DFT results

crystal	space group	method	result
MgAl2H8 (magnesium tetrahydroaluminate)	C2/m	r2SCAN	cell volume 210.5 Å³; number of formula units Z 2
ThTiO4	I4_1/a	HSE06	unit cell volume 311.5 Å³; number of formula units Z 4
Al6P3SbAs2	Pm	PET-MAD-S 1.6 (machine-learned potential)	cell volume 272.0 Å³; number of atoms in the cell 12
Ta2NbAsN2	Amm2	TM	conventional cell volume (Z = 2) 153.9 Å³; volume per atom 12.82 Å³
NaLi3Pt2Bi2	Pmm2	r2SCAN	unit-cell volume (16 atoms) 290.4 Å³
Sc3Ga	Immm	SevenNet-0 (machine-learned potential)	cell volume V (8 atoms) 173.1 Å³
Cs2InAuBr6	Fm-3m	PBE	conventional cell volume 1381 Å³; number of formula units Z 4
Au6MgAl	Fm-3m	r²SCAN+D3(BJ)-ATM+SOC	volume of the unit cell 534.6 Å³; number of atoms in the cell 32
LaAuGe	P6_3/mmc	PBEsol	unit cell volume 138.8 Å³; number of formula units Z 2
SrGe2O5	P2_12_12_1	r²SCAN+U	unit cell volume 368.3 Å³; number of atoms in the cell 32; volume per atom 11.51 Å³
Ga2SeS	P3m1	PBEsol+D3(BJ)	unit-cell volume 174.6 Å³; number of formula units Z 2
WRh3	P6_3/mmc	r2SCAN	unit cell volume 112.3 Å³; number of atoms in the cell 8; volume per atom 14.04 Å³
Al2GeSiO7	Cm	PBEsol	volume of the unit cell (Z = 2) 231.1 Å³
NbVSiGe	Pmmm	PBE	cell volume (4 atoms) 60.86 Å³; volume per atom 15.22 Å³
BiMnO3 (bismuth manganese trioxide)	R3c	PBEsol	conventional cell volume (hexagonal axes) 359.8 Å³; number of formula units Z 6
TaTiNb5Pd	Immm	BEEF-vdW	conventional cell volume (Z = 2) 281.5 Å³; volume per atom 17.60 Å³
NdMg2	Fd-3m	r2SCAN	conventional cell volume 653.3 Å³; number of formula units Z 8
BaGa4Se7	Pc	LDA	unit cell volume 596.2 Å³; number of atoms in the cell 24
CrSe2 (chromium diselenide)	Cmcm	r²SCAN+rVV10	conventional cell volume 244.1 Å³; number of atoms in the cell 12
Sc2YAl2N5	R3m	PET-OMAD-S (machine-learned potential)	unit cell volume (hexagonal axes) 318.1 Å³; number of atoms in the cell 30
Zr2S	P-3m1	LDA	unit cell volume 57.84 Å³; number of formula units Z 1
Rb3CuC4	I-4m2	r2SCAN	unit cell volume 424.2 Å³; number of formula units Z 2; volume per atom 26.51 Å³
Al3BN4	Cmc2_1	PBE+D3(BJ)	volume of the unit cell 292.8 Å³; number of atoms in the cell 32
CoNi2Al3	P-3m1	PET-OMat-S (machine-learned potential)	volume of the conventional unit cell (Z = 1) 71.49 Å³; volume per atom 11.92 Å³
MgY2ScP	P4/mmm	HSE06	unit-cell volume 140.6 Å³; number of atoms in the cell 5
BaSrZn2Sn2	P-3m1	r2SCAN	conventional cell volume 179.4 Å³; number of atoms in the cell 6
ZnThN2	Pnma	HSE06	volume of the conventional unit cell 218.7 Å³; number of atoms in the cell 16
Rb3Ag3MgBr8	R-3m	r²SCAN+rVV10	cell volume (hexagonal axes, Z = 3) 1416 Å³
Hf3Zr4N7	C2/m	LDA	cell volume 320.1 Å³; number of formula units Z 2
Cu3I4	P-43m	r²SCAN+D4	unit cell volume 205.8 Å³; number of atoms in the cell 7
NaAgInGaTe4	I-4	LDA	cell volume V 522.5 Å³; number of atoms in the cell 16
Na2SrSnBr6	R3	TPSSh	unit-cell volume (hexagonal axes, Z = 3) 1028 Å³; volume per atom 34.27 Å³